First-principles data

BEEF-vdW gives neutral Mg on the Co site (MgCo) in MgRuCo2C [P4/mmm, No. 123] (30 atoms/cell) a density of states within about 0.4 eV of the Fermi level of 0.865 states/eV per atom, a spin polarisation near the Fermi level of -34.39 %, a net spin moment of the cell of 8.186 μB and a largest spin moment on one atom of 0.972 μB.
DFT-r2SCAN predicts that MgHfRhZn [F-43m, No. 216] has an electrons per atom (filled shells, Hf 5d) of 3.5, a band centre from the Fermi level (filled shells, Hf 5d) of -2.29 eV, an electrons per atom (filled shells, Rh 4d) of 8.5, a band centre from the Fermi level (filled shells, Rh 4d) of -2.65 eV, an electrons per atom (filled shells, Zn 3d) of 9.9 and a band centre from the Fermi level (filled shells, Zn 3d) of -7.54 eV.
DFT-r2SCAN predicts that HfPd7As2 [I4/mmm] has a calculated band gap with spin-orbit coupling of 0.00 eV.
DFT-r2SCAN predicts that Hf3Mn2Pd [P4/mmm, No. 123] (-1% isotropic strain within the (110) plane) has a density of states within about 0.2 eV of the Fermi level of 0.381 states/eV per atom and a mean in-plane stress, positive in tension of -2.876 GPa.
DFT-r2SCAN gives Ti4GaC3 MAX phase a resistivity times mean free path along worst axis of 76.9 ×10⁻¹⁶ Ω m².
r²SCAN+D3(BJ) gives Ti3S3Se2Te [P3m1, No. 156] (at the lattice parameters of Mo3S3Se2Te) a density of states within about 0.2 eV of the Fermi level of 0.519 states/eV per atom.
DFT-HSE06 gives In4NAs3 [Amm2, No. 38] (-2.25% isotropic strain within the (001) plane) a volume of 24.3 Å³/atom.
DFT-r2SCAN gives Pt2Cu [P-3m1, No. 164] a shear modulus of 75 GPa and a Young's modulus of 204 GPa.